{"formula": "SrMg2Zn2", "sg": "C2/m, monoclinic", "xc": "MACE-MPA-0 (machine-learned potential)", "shear modulus (VRH average) [GPa]": 17.36, "Young's modulus E in the Hill approximation [GPa]": 43.98, "Poisson's ratio (Hill)": 0.267, "polycrystalline longitudinal sound velocity [km/s]": 3.954, "speed of sound (shear waves, polycrystal) [km/s]": 2.230, "Θ_D (elastic) [K]": 251.2}
{"formula": "LaAg3In2", "sg": "Cmmm, orthorhombic", "xc": "PET-MAD-S 1.6 (machine-learned potential)", "shear modulus (VRH average) [GPa]": 37.71, "Young's modulus E in the Hill approximation [GPa]": 96.95, "Poisson's ratio (Hill)": 0.285, "polycrystalline longitudinal sound velocity [km/s]": 3.820, "speed of sound (shear waves, polycrystal) [km/s]": 2.093, "Θ_D (elastic) [K]": 247.0}
{"formula": "Heusler Co2FeGe", "sg": "Fm-3m, cubic", "xc": "PET-OMat-S (machine-learned potential)", "shear modulus (VRH average) [GPa]": 62.95, "Young's modulus E in the Hill approximation [GPa]": 167.9, "elastic tensor component C11 [GPa]": 208.8, "elastic tensor component C12 [GPa]": 147.4, "elastic tensor component C44 [GPa]": 101.3, "Poisson's ratio (Hill)": 0.333}
{"formula": "In4Pb", "sg": "P-3m1, trigonal", "xc": "MACE-MPA-0 (machine-learned potential)", "shear modulus (VRH average) [GPa]": 4.64, "Young's modulus E in the Hill approximation [GPa]": 13.27, "elastic tensor component C11 [GPa]": 39.39, "elastic tensor component C12 [GPa]": 29.51, "elastic tensor component C13 [GPa]": 26.61, "elastic tensor component C33 [GPa]": 42.71}